CuSi₃Sr₂ (Fmmm, #69); r2SCAN; volume: 22.6 Å³ per atom
Cl₃LiZn (Cmc2₁, #36); r2SCAN+D3(BJ); lowest optical phonon at the zone centre (negative if imaginary): 40.12 cm⁻¹